First-principles data

- CsCl-type ZnTi: MACE-MPA-0 (machine-learned potential) unit cell volume (2 atoms) 30.93 Å³
- AlCd3Ni4 [I4/mmm, no. 139]: HSE06 hybrid DFT unit cell volume 225.7 Å³, number of formula units Z 2, volume per atom 14.10 Å³
- Ir3Zn [Pm-3m]: r2SCAN meta-GGA unit cell volume (4 atoms) 56.40 Å³
- Cs2PdHg2Cl8 [C2/m]: DFT (PBEsol) unit cell volume 766.8 Å³, number of formula units Z 2, volume per atom 29.49 Å³
- MnIrCoSn [F-43m]: SOGGA unit cell volume 225.9 Å³, number of formula units Z 4, volume per atom 14.12 Å³
- ordered Si0.5Ge0.5 [Cmc2_1, no. 36]: GFN1-xTB (tight binding) unit cell volume (8 atoms) 185.3 Å³
- GaAl5P6 [P31m, no. 157]: PET-OMat-S (machine-learned potential) unit cell volume (12 atoms) 250.7 Å³
- V2GaAgO7 [P-1, no. 2]: r2SCAN+U unit cell volume 277.4 Å³, number of atoms in the cell 22, volume per atom 12.61 Å³
- V2TaN3 [P6_3mc, no. 186]: DFT (PBEsol) unit cell volume (12 atoms) 134.2 Å³, volume per atom 11.18 Å³
- Zn2RaP2 [Pnma, no. 62]: r2SCAN meta-GGA unit cell volume (Z = 4) 440.4 Å³
- AsP5Te6 [Cm, no. 8]: rVV10 unit cell volume (24 atoms) 625.4 Å³
- wurtzite InP [P6_3mc, no. 186]: Vashishta (force field) unit cell volume 103.4 Å³, number of formula units Z 2